Within DFT (r2SCAN), Ni4In2N (nickel indium nitride) (I41/amd, no. 141) is found to have a net moment of 0.00 μB per formula unit.

Ga3PSe3 (Pc, no. 7) was studied in r2SCAN+rVV10, where its net moment equals 0.00 μB per formula unit.

perovskite LaO3Tm was studied in DFT (r2SCAN) (remark: 4f moments left out), where its net moment equals 0.00 μB per formula unit.

Within DFT (r2SCAN), N4OSn2Zn3 (Cc, no. 9) is found to have a net moment of 0.00 μB per formula unit.

Ba2FeInO6 (barium iron indium oxide) (Fm-3m, no. 225) was studied in PBEsol+SOC (remark: not the ground state), where its net moment equals 3.08 μB per formula unit.

Within TM, intermetallic CoRhPt4 (Cmmm, no. 65) (remark: another spin order may be lower) is found to have a net moment of 3.27 μB per formula unit.

CoNiAs (cobalt nickel arsenide) (F-43m, no. 216) was studied in DFT (r2SCAN), where its net moment equals 0.00 μB per formula unit.

Within r2SCAN+rVV10, scandium thiophosphate (P-1, no. 2) is found to have a net moment of 0.00 μB per formula unit.

intermetallic CrNi3Cu2Al4 (P4/mmm, no. 123) was studied in DFT (r2SCAN), where its net moment equals 0.00 μB per formula unit.

Within hybrid DFT (HSE06), intermetallic MoAg8 (I4/mmm, no. 139) (remark: another spin order may be lower) is found to have a net moment of 4.23 μB per formula unit.

Within DFT (r2SCAN), LiSrBe3F9 (lithium strontium beryllium fluoride) (R3, no. 146) is found to have a net moment of 0.00 μB per formula unit.

HfMoB4 (hafnium molybdenum boride) (Immm, no. 71) was studied in DFT (r2SCAN), where its net moment equals 0.00 μB per formula unit.

Within DFT (r2SCAN), Rh3Si (rhodium silicide) (P4/mmm, no. 123) (remark: another spin order may be lower) is found to have a net moment of 1.75 μB per formula unit.

Hf6Co7Al16 (Fm-3m) was studied in r2SCAN+rVV10, where its net moment equals 6.29 μB per formula unit.

Within r2SCAN+U+rVV10, ClI3Ni2 (C2/m, no. 12) is found to have a net moment of 0.00 μB per formula unit.

Within DFT (r2SCAN), intermetallic Ti3VIr (Pm-3m, no. 221) is found to have a net moment of 1.33 μB per formula unit.

Within DFT (r2SCAN), Fe2HgN2O8 (Fddd, no. 70) is found to have a net moment of 0.00 μB per formula unit.

Within r2SCAN+U, LiHg2TiF6 (lithium mercury titanium fluoride) (P-1, no. 2) is found to have a net moment of 0.00 μB per formula unit.

Within DFT (r2SCAN), Cu3LiS4Si (P-43m, no. 215) is found to have a net moment of 0.00 μB per formula unit.

BaRh3B2 (barium rhodium boride) (P6/mmm, no. 191) was studied in DFT (PBE), where its net moment equals 0.00 μB per formula unit.

Fe2CoGe (iron cobalt germanide) (P4/mmm, no. 123) was studied in DFT (LDA), where its net moment equals 5.25 μB per formula unit.

Within DFT (r2SCAN), TiWSi (Fddd) is found to have a net moment of 0.00 μB per formula unit.

K3MoO4 (I-43m) was studied in DFT (r2SCAN) (remark: another spin order may be lower), where its net moment equals 1.00 μB per formula unit.

Within r2SCAN+rVV10, CTeO5 (P4/nmm) is found to have a net moment of 0.00 μB per formula unit.